DFT results

We ran WC on Sr2InO4 [I4/mmm] and found that its cell volume V is 215.9 Å³ and its number of formula units Z is 2.

We ran DFT-PBEsol on rhombohedral ScCl3 [R-3] and found that its cell volume V (hexagonal axes, Z = 6) is 662.2 Å³ and its volume per atom is 27.59 Å³.